crystal & symmetry & case & functional & remark & result \\
\hline
tetragonal SnGe$_{2}$ & I4$_{1}$/amd & In atom occupying a Sn lattice site (In$_\text{Sn}$), 1 out of 10 & GGA-PBEsol & - & density of states within about 0.4 eV of the Fermi level 0.167 states/eV per atom \\
monoclinic Mg(ClO$_{3}$)$_{2}$·2H$_{2}$O & P2$_{1}$/c & positive charge carriers (holes) & HSE06+SOC & - & highest power factor over relaxation time (300 K) 13 ×10¹⁰ W/(m K² s); highest power factor over relaxation time (600 K) 22 ×10¹⁰ W/(m K² s); highest power factor over relaxation time (900 K) 22 ×10¹⁰ W/(m K² s) \\
Ca3Au4Ga4 & Immm & - & r²SCAN & - & states at the Fermi level per eV per atom of its element (Ca 3d) 0.35; states at the Fermi level per eV per atom of its element (Au 5d) 0.064; states at the Fermi level per eV per atom of its element (Ga 4s) 0.067; states at the Fermi level per eV per atom of its element (Ga 4p) 0.37 \\
Sc3ZnAl2 & P4/mmm & - & GGA-PBEsol & - & lowest optical phonon at the zone centre (negative if imaginary) 118.2 cm⁻¹ \\
monoclinic Ag$_{2}$Ti$_{4}$O$_{9}$ & C2/m & vacant Ag site (Va$_\text{Ag}$), on the 4i (0.02, 0, 0.38) site & r²SCAN with HSE06 band edges & further charges may be stable & unpaired electrons (charge 0) 1; unpaired electrons (charge -1) 0.00 \\
orthorhombic GaO & Immm & temp. 300 K & r²SCAN & - & frequency below which heat is carried (50%) 57 cm-1; frequency below which heat is carried (90%) 217 cm-1 \\
Ge2TaNbS4 & P-6m2 & - & r²SCAN & - & elastic constant (C11) 164 GPa; elastic constant (C12) 48.7 GPa; elastic constant (C13) 19.1 GPa; elastic constant (C33) 192 GPa; elastic constant (C44) 17.6 GPa \\
In2TeS4 & I4/m & - & r²SCAN+rVV10 & - & percent change of axes for 1 percent of volume (a) 0.42; percent change of axes for 1 percent of volume (c) 0.16 \\
tetragonal Ag$_{2}$MgGeO$_{4}$ & I-4 & - & r²SCAN & - & largest Pockels coefficient 9.15 pm/V; largest n3r 78.5 pm/V; largest n3r over the permittivity along the field 7.54 pm/V \\
tetragonal YPd$_{8}$Cu$_{4}$ & I4/mmm & - & r²SCAN & - & plasma frequency 3.97 eV; rms Fermi velocity 4.90 ×10⁵ m/s; resistivity times mean free path 16.3 ×10⁻¹⁶ Ω m²; lowest plasma frequency 3.80 eV; highest plasma frequency 4.28 eV; resistivity times mean free path along best axis 13.3 ×10⁻¹⁶ Ω m² \\
monoclinic AgSnF$_{5}$ & C2/c & - & r²SCAN & - & hole mass (at 4° from the normal to the bc plane) 8.4 m_e; hole mass (along b) 18 m_e; hole mass (at 4° from c) 26 m_e \\
tetragonal TiZrMo$_{2}$Si$_{2}$ & I4mm & - & r²SCAN & - & density of states within about 0.2 eV of the Fermi level 0.537 states/eV per atom \\
hexagonal Gd$_{3}$PdAl$_{3}$Ge$_{2}$ & P-62m & - & r²SCAN & - & quadrupole coupling size (Pd) 2.57 MHz; highest NQR line (Pd) 0.718 MHz; field gradient Vzz (Al) -1.92 ×10²¹ V/m²; field gradient's asymmetry (Al) 0.04; quadrupole coupling size (Al) 6.82 MHz; highest NQR line (Al) 2.05 MHz \\
K5Cl4F & I4/mmm & - & r²SCAN+rVV10 & - & electron density of states mass 0.59 m_e; effective density of conduction states at 300 K 1.1e+19 per cm³; distance to the next conduction band 0.74 eV; hole mass 3.5 m_e; hole density of states mass 5.5 m_e; effective density of valence states at 300 K 3.2e+20 per cm³ \\
rhombohedral Rb$_{4}$PrHo$_{3}$Se$_{8}$ & R-3m & - & r²SCAN+rVV10 & - & nearest neighbours (Ho–Se) 2.87 Å; nearest neighbours (Pr–Se) 2.97 Å; nearest neighbours (Rb–Se) 3.35 Å \\
hexagonal Zr$_{4}$SnC$_{2}$S & P-6m2 & - & r²SCAN & - & elastic constant (C11) 269 GPa; elastic constant (C12) 80.1 GPa; elastic constant (C13) 94.8 GPa; elastic constant (C33) 279 GPa; elastic constant (C44) 111 GPa \\
hexagonal Zr$_{5}$Ta & P-62m & - & HSE06 & doubtful: the cell is unstable against strain in DFT & bulk modulus 111 GPa \\
KEuVO4 & Cmcm & - & HSE06 & - & computed least direct gap 1.39 eV \\
Rb2NaMnF6 & - & (100) film, about 12 Å thick & HSE12 & - & net moment 0.40 μB/atom \\
monoclinic Cs$_{2}$Na$_{3}$TlO$_{4}$ & P2$_{1}$/c & - & r²SCAN & - & gap slope with pressure 67.7 meV/GPa; computed gap slope with log volume -2.69 eV; computed least direct gap slope with log volume -2.70 eV; hydrostatic bulk modulus 39.7 GPa \\
half-Heusler ScPdSb & - & - & HSE06+SOC & - & undoped conductivity over relaxation time (300 K) 0.0019 ×10¹⁸ per Ω m s; undoped conductivity over relaxation time (600 K) 0.24 ×10¹⁸ per Ω m s; undoped conductivity over relaxation time (900 K) 1.5 ×10¹⁸ per Ω m s \\
orthorhombic RbSr$_{2}$BiO$_{5}$ & Immm & - & r²SCAN & - & electron mass (along c) 0.51 m_e; electron mass (along a) 0.52 m_e; electron mass (along b) 1.1 m_e \\
tetragonal Ga$_{3}$BP$_{4}$ & P-4m2 & (001) in-plane biaxial strain of +0.75% & HSE06 & without LO-TO splitting & top optical phonon 655 cm-1 \\
CaCo9Si4 & I4/mcm & - & r²SCAN+SOC & - & spin magnetisation 0.63 T \\
rhombohedral CsSmS$_{2}$ & R-3m & positive charge carriers (holes) & r²SCAN+SOC & - & highest power factor over relaxation time (300 K) 9.9 ×10¹⁰ W/(m K² s); highest power factor over relaxation time (600 K) 32 ×10¹⁰ W/(m K² s); highest power factor over relaxation time (900 K) 52 ×10¹⁰ W/(m K² s) \\
V5MoSi2 & P-4m2 & - & PET-OMat-S (machine-learned potential) & - & volume 13.3 Å³/atom \\
alpha′-Ga$_{2}$S$_{3}$ & Cc & Ga-on-S antisite defect (Ga$_\text{S}$), 4a site, fractional coordinates 0.2, 0.09, 0.63, growth limit where the defect forms most readily & r²SCAN with HSE06 band edges & further charges may be stable & formation energy with Fermi level at valence band top (charge -3) 10.10 eV \\
tetragonal As$_{2}$CuO$_{4}$ & P4/ncc & - & PBEsol+DMFT & not the ground state & largest lasting moment of a d shell in the paramagnet 0.823 μB; largest instantaneous moment of a d shell 0.934 μB \\
orthorhombic Nb$_{3}$Mn$_{3}$ZnSi$_{2}$ & Pnma & - & r²SCAN+DMFT at 600 K with a fixed double counting & - & magnetic ions' share of the states at the poorer edge of the gap by DMFT, taken as 0 if there is no gap or a wide band sets it 0.00 % \\
monoclinic Sr$_{2}$PdZrO$_{6}$ & P2$_{1}$/c & conduction electrons & HSE06+SOC & - & Seebeck coefficient at 300 K (doping 1e+18 per cm³) -635 μV/K; Seebeck coefficient at 300 K (doping 1e+19 per cm³) -437 μV/K; Seebeck coefficient at 300 K (doping 1e+20 per cm³) -240 μV/K; Seebeck coefficient at 300 K (doping 1e+21 per cm³) -61 μV/K \\
BiIn0.75Lu0.25O3/KNbO3 on KNbO3(001) & - & - & a dielectric-dependent hybrid+SOC & - & hole barrier from the first layer into the second 0.884 eV; computed first layer's gap 3.603 eV; computed second layer's gap 2.889 eV \\
CuAg3Si2Se6 & P1 & at 0.5 GPa & r²SCAN & - & lowest optical phonon at the zone centre (negative if imaginary) 24.81 cm⁻¹ \\